Computed values

compound	space group	method	superconducting temperature at other mu star without 4f moments (0.10) [K]	superconducting temperature at other mu star without 4f moments (0.16) [K]
Ni4P2Tm	P42/mnm	r2SCAN	0.14	0.00
Er2Mg2Ru	I4/mmm	r2SCAN	0.00	0.00